compound; symmetry; theory; valence band edge splitting ΔEv between spin channels [eV]; opposite-spin CBM relative to the overall CBM [eV]
C4H16ClN8NpO6; C2/c; r²SCAN+rVV10; 1.60; 0.18
La6CmO12; R-3; r2SCAN; 0.03; 1.65